Computed values

Calculations on As vacancy in BeZnSi2As4 in I-4 with DD-RSH-CAM yield a (0/+1) charge transition level above the VBM of 0.53 eV, a donor ionization energy (0/+1) of 1.23 eV, an acceptor ionization energy (−1/0) of 0.80 eV and a (−1/0) charge transition level below the CBM of 0.96 eV.

With HSE, we obtain for F on Se's site in rhombohedral Bi2Se3 in R-3m (site 6c at 0 0 0.21) (remark: further charges may be stable) a (0/+1) charge transition level above the VBM of 0.79 eV and a donor ionization energy (0/+1) of 0.00 eV.

With HSE, we obtain for interstitial In (In_i) in tetragonal AISe (remark: further charges may be stable) a (0/+1) charge transition level above the VBM of 0.92 eV and a donor ionization energy (0/+1) of 0.01 eV.

With r2SCAN with HSE06 band edges, we obtain for C on O's site in Ba8In8O19 in Cm (site 4b at 0.28 0.39 0.22) a (0/+1) charge transition level above the VBM of 1.95 eV, a donor ionization energy (0/+1) of 0.56 eV, a (−2/0) charge transition level above the VBM of 2.08 eV and a (−2/0) charge transition level below the CBM of 0.43 eV.